According to r²SCAN, ThW₆S₈ (R3̄, no. 148) has a bulk modulus B of 110 GPa.
At the r2SCAN+U shifted to the HSE06 gap level, MnVAsO₆ (P3̄1c, no. 163) shows a calculated absorption onset relative to the band gap of 0.35 eV, a direct optical absorption onset E_onset at 10 μm⁻¹ of 2.08 eV, a linear absorption coefficient (direct transitions, 589 nm) of 12 per μm and a theoretical maximum power conversion efficiency of a 0.5 μm thick solar cell from direct absorption of 22.8 %.
According to r2SCAN+rVV10, La3Cu3Bi4 (I-43d) (at 600 K) has a frequency ω at which the normalized cumulative κL of 100 nm grains reaches 50% of 44 cm^-1 and a frequency ω at which the normalized cumulative κL of 100 nm grains reaches 90% of 92 cm^-1.
At the EAM (force field) level, Au3Cu (Pmmn) (-1.6% biaxial strain in the (001) plane) shows a ΔE vs. the undeformed cell of 3.353 meV/atom and an average in-plane normal stress (+ tensile, − compressive) of -2.335 GPa.
At the r2SCANh level, Zn15Ge17As8P24 (P1) (no spin) shows a mass per unit volume of 4.49 g/cm^3.
At the Boltzmann equation in r2SCAN level, defect chalcopyrite ZnGa₂Se₄ shows an off-diagonal fraction κOD/κL at 300 K (BTE, r2SCAN) of 0.66 %, an anisotropy factor κ_lat(max)/κ_lat(min) at T = 300 K from the BTE with the r2SCAN meta-GGA of 1.38, a lattice contribution to the thermal conductivity along the least conducting axis at 300 K, calculated by solving the BTE with the r²SCAN functional of 7.80 W/(m K), a mean relative spectral width of the phonon modes at 300 K from Boltzmann transport theory at the r²SCAN level of 0.69 %, a directionally averaged lattice thermal conductivity κL at 300 K from the r2SCAN phonon BTE of 8.80 W/(m K) and an average lattice thermal conductivity at 300 K for a grain size of 20 nm (r2SCAN) of 2 W/(m K).
According to r2SCAN+rVV10, La₃AgSnSe₇ (P6₃, no. 173) has a minimum Sn–Se interatomic distance of 2.49 Å, a minimum Ag–Se interatomic distance of 2.56 Å and a minimum La–Se interatomic distance of 3.04 Å.
According to r2SCAN+rVV10, Si₀.₉Y₀.₁O₀.₅₅N₀.₉₃ glass (remark: a learned potential made the glass) has a dens. of 3.04 g/cm^3.
According to r²SCAN, the U₂PdGa₃ (201̄) surface (Cm, no. 8) has a specific surface energy of 1.3 J m-2.
At the r2SCAN + spin-orbit coupling level, p-type conduction in AuI (P4₂/ncm, no. 138) shows a peak thermoelectric power factor per relaxation time at 300 K for a thermopower magnitude of 100 μV/K or more of 3.0 ×10¹⁰ W/(m K² s) and a peak thermoelectric power factor per relaxation time at 600 K for a thermopower magnitude of 100 μV/K or more of 19 ×10¹⁰ W/(m K² s).
According to r2SCAN+rVV10, C38H24Co2N6O10 (P-1) has a dE_g/dP of -24.8 meV/GPa, a calculated hydrostatic deformation potential of the gap (dE_g/dlnV) of 0.42 eV, a calculated slope of the minimum direct gap vs. ln(V/V0) of 0.09 eV, a d ln M/d ln V of 0.00 and an incompressibility K of 16.8 GPa.
At the r2SCAN+rVV10 level, the (101) surface of Ga2TeSe4 (I4/m) (ending in Se over Ga) shows a surface relaxation Δz of the outer Se atoms (relative to the slab center, outward positive) of 0.24 Å.
According to r²SCAN, Ba₃Al₂Sn₃ (Cmcm, no. 63) has a CIE L* of 75, an a* value of 1, a yellowness (b*) of -4 and a CIELAB chroma C* of 5.
At the PBEsol + spin-orbit coupling level, AuSb2 (Pa-3) shows a superconducting energy gap of 0.046 meV, a superconducting London penetration depth of 51 nm, a coherence length in the superconducting state of 2300 nm, an electronic specific heat coefficient γ including electron-phonon enhancement of 4.0 mJ/(K² mol of formula units), a spin-summed density of states at the Fermi energy of 0.39 per eV per atom and a plasma energy ħω_p of 4.7 eV.
At the PET-MAD-S 1.6 (machine-learned potential) level, Ba₂GaTaO₆ (Fm3̄m, no. 225) shows a GH of 97.41 GPa, a polycrystalline Young's modulus (Hill) of 244.1 GPa, a C11 of 260.7 GPa, a C12 of 116.5 GPa, a C44 of 119.1 GPa and a VRH Poisson's ratio of 0.253.
At the r²SCAN level, the (001) surface of Sr2ZnTeO6 (C2/m) (ending in half a plane of Zn over O, from the bulk band edges) shows a surface ionisation energy of 5.3 eV.